compound; space group; method; result
Na2Ir(HF2)F4; C2/m, no. 12; r2SCAN; "maximum zone-center phonon frequency without the nonanalytic correction 1372 cm⁻¹; frequency ω of the phonon with the highest infrared intensity 1181 cm⁻¹; ratio of strongest-line to total infrared intensity (I_max/I_tot) 72 %; maximum IR mode intensity 5350 km/mol per formula unit; ΣI_IR/V (all modes) 61.06 km/mol per Å³"
Au3Zn; I4/mmm; r2SCAN; E_f -0.13 eV atom⁻¹